DFT results

When TlK3S3 (C2/m, monoclinic) is calculated with r2SCAN+rVV10 shifted to the HSE06 gap, the refractive index n at 32° from [100] (λ = 589 nm) is 2.01, the refractive index n along [010] at λ = 589 nm is 2.18 and the principal index of refraction at λ = 589 nm with vibration direction 41° from c is 2.20. When UAg2Y2Se6 (P-1, triclinic) is calculated with r2SCAN+rVV10 shifted to the HSE06 gap, the refractive index n at 24° from [100] (λ = 589 nm) is 2.61, the refractive index (589 nm, nearly ⊥ ab plane) is 2.70 and the n (λ = 589 nm, E at 12° to b) is 2.78. We ran r2SCAN shifted to the HSE06 gap on TlGaSiO4 (P63) and found that its ordinary-ray index of refraction at a wavelength of 589 nm is 1.85 and its refractive index along the c axis at 589 nm is 1.82. When MgTmKBr6 (P-31c, trigonal) is calculated with r2SCAN+rVV10 shifted to the HSE06 gap, the ordinary-ray index of refraction at a wavelength of 589 nm is 1.80 and the refractive index along the c axis at 589 nm is 1.78. We ran r2SCAN shifted to the HSE06 gap on Ba2Nb6O21Te2 (C2/m, monoclinic) and found that its refractive index at 589 nm normal to the ab plane is 2.14, its refractive index n along [100] at λ = 589 nm is 2.22 and its refractive index n along [010] at λ = 589 nm is 2.25. When CaIn2F8 (C2/m) is calculated with r2SCAN shifted to the HSE06 gap, the principal index of refraction at λ = 589 nm with vibration direction 25° from c is 1.47, the refractive index n at 14° from [100] (λ = 589 nm) is 1.50 and the refractive index n along [010] at λ = 589 nm is 1.51. We ran r2SCAN+rVV10 shifted to the HSE06 gap on MgCuLaTe3 (P21/m, monoclinic) and found that its refractive index at 589 nm normal to the bc plane is 3.42, its refractive index n along [010] at λ = 589 nm is 3.52 and its refractive index along the c axis at 589 nm is 3.75. When C15H8O7S (P-1, triclinic) is calculated with r2SCAN+rVV10 shifted to the HSE06 gap, the n (λ = 589 nm, E at 49° to b) is 1.62, the refractive index n at 40° from [100] (λ = 589 nm) is 2.26 and the principal index of refraction at λ = 589 nm with vibration direction 39° from c is 2.83.